Calculated properties

| formula | symmetry | method | result |
|---|---|---|---|
| AcLuS3 | Cmcm | r2SCAN | cell volume (Z = 4) 496.0 Å³ |
| Sr2Al2O5 | C2/m | r2SCAN | unit cell volume (Z = 2) 229.4 Å³ |
| cubic K2SiF6 | - | optB86b-vdW | unit cell volume 516.0 Å³; number of formula units Z 4 |
| Mg2IrAl3 | P63/mmc | PET-OMat-S (machine-learned potential) | unit cell volume (Z = 2) 203.0 Å³ |
| Ba2B2O5 | P21/c | r2SCAN | volume of the unit cell 571.0 Å³; number of atoms in the cell 36 |
| Ni2HfO4 | P-4m2 | r2SCAN+U | conventional cell volume (Z = 11) 863.9 Å³ |
| MgFeIrSn | F-43m | rSCAN | unit-cell volume (Z = 4) 250.8 Å³ |
| TaPd5 | C2/m | PBEsol | volume of the conventional unit cell 177.8 Å³; number of formula units Z 2 |
| Pt3In8Ga | Pm-3m | PBEsol | unit cell volume (Z = 1) 264.2 Å³; volume per atom 22.02 Å³ |
| Hf2ZrW3N6 | P3 | PET-MAD-S 1.6 (machine-learned potential) | unit cell volume 139.7 Å³; number of atoms in the cell 12; volume per atom 11.64 Å³ |
| Rh3Cu6InSn2 | C2/m | HSE06 | unit cell volume (24 atoms) 345.4 Å³ |
| CaRuSi2 | P4/mmm | SOGGA11 | cell volume V (Z = 1) 68.86 Å³; volume per atom 17.22 Å³ |
| Sn4PbGe3 | P3m1 | SevenNet-l3i5 (machine-learned potential) | cell volume V 254.3 Å³; number of formula units Z 1 |
| CsRbPb2STe2 | Cm | vdW-DF3-opt2 | unit cell volume 581.4 Å³; number of formula units Z 2 |
| BaIrTe3 | P4/nmm | r2SCAN | cell volume 327.3 Å³; number of formula units Z 2 |
| Ga2AsBi | I-42d | PET-OMat-S (machine-learned potential) | unit cell volume 453.2 Å³; number of formula units Z 4 |